According to r²SCAN, CrMnB3 (space group Cmcm, no. 63) has a net spin moment of 0.00 μB/atom.
According to r²SCAN, CoU2S5 (space group C2/c) has a net spin moment of 0.62 μB/atom.
At the rVV10+SOC level, CsOsBr6 (space group R-3m) (at 4 GPa) (remark: doubtful: a missing or small moment may come from starting with too little spin, or none) shows a net spin moment of 0.19 μB/atom.
According to HSE06, Co3RuAl2 (space group P4mm, no. 99) has a net spin moment of 1.03 μB/atom.
According to r2SCAN+rVV10, Cd2AlSbSe2 (space group R3m, no. 160) has a net spin moment of 0.00 μB/atom.
According to r²SCAN, Zr2FeCu (space group P4/mmm, no. 123) has a net spin moment of 0.00 μB/atom.
At the r2SCAN+rVV10 level, AlGeSiTe (space group P-3m1) shows a net spin moment of 0.00 μB/atom.
According to PBEsol, CrPt2 (space group Cm, no. 8) (remark: doubtful) has a net spin moment of 0.08 μB/atom.
At the HSE06+D3 level, TlTiTaO5 (space group Pnma, no. 62) shows a net spin moment of 0.00 μB/atom.
At the rev-vdW-DF2 level, rhombohedral InSe shows a net spin moment of 0.00 μB/atom.
According to r2SCAN0, Li2PdF6 (space group P4_2/mnm, no. 136) has a net spin moment of 0.00 μB/atom.
At the r²SCAN level, LuAl23B48 (space group P6/mmm, no. 191) shows a net spin moment of 0.00 μB/atom.
At the r²SCAN level, Ti2Te3 (space group C2/m, no. 12) shows a net spin moment of 0.40 μB/atom.
At the PBEsol+SOC level, BaNdV2O5 (space group P4/mmm, no. 123) shows a net spin moment of 0.39 μB/atom.
At the r²SCAN level, AgZn2GaS4 (space group I-42m) shows a net spin moment of 0.00 μB/atom.
According to r²SCAN, WFeRu6 (space group P4/mmm, no. 123) (+2.25% shear strain between [001] and [110]) (remark: not the ground state) has a net spin moment of 0.00 μB/atom.
At the r²SCAN level, Hf4Ru12C3 (space group P4/mmm, no. 123) shows a net spin moment of 0.00 μB/atom.
At the PBEsol level, VMnAl2 (space group P4/mmm, no. 123) shows a net spin moment of 0.56 μB/atom.
According to r²SCAN, Ir5Pt4 (space group I4/mmm, no. 139) has a net spin moment of 0.00 μB/atom.
At the r²SCAN level, Ti3Fe2 (space group P4/mmm, no. 123) shows a net spin moment of 0.00 μB/atom.
According to r²SCAN, delafossite NdCuO2 (remark: 4f moments left out) has a net spin moment of 0.00 μB/atom.
According to r2SCAN+rVV10, ordered In0.25Al0.75Sb (space group P-43m, no. 215) has a net spin moment of 0.00 μB/atom.
At the r²SCAN level, Cs2MoBr5I (space group I4mm) (-0.75% biaxial strain in the (001) plane) shows a net spin moment of 0.22 μB/atom.
According to HSE06, AlGe3N5 (space group C2/m, no. 12) has a net spin moment of 0.00 μB/atom.
According to r²SCAN, Ag6TeF12 (space group R-3, no. 148) has a net spin moment of 0.11 μB/atom.
According to r²SCAN, ordered Mg0.5Zn0.5SiP2 (space group I-4, no. 82) has a net spin moment of 0.00 μB/atom.
At the r²SCAN level, Ca2IrC (space group P4/mmm, no. 123) shows a net spin moment of 0.10 μB/atom.
According to HSE06, FeNi5 (space group Cmmm, no. 65) has a net spin moment of 1.25 μB/atom.
At the r²SCAN level, Hf5Co2In4 (space group Pbam, no. 55) shows a net spin moment of 0.00 μB/atom.
At the r2SCAN+D3(BJ) level, KMnAs (space group P4/nmm, no. 129) (on the lattice of BaMnAs) shows a net spin moment of 1.13 μB/atom.
According to mTASK, VS2 (space group P-3m1) (on the lattice of SeS2) has a net spin moment of 0.33 μB/atom.
According to r²SCAN, La4PdAg (space group P4/mcc, no. 124) has a net spin moment of 0.00 μB/atom.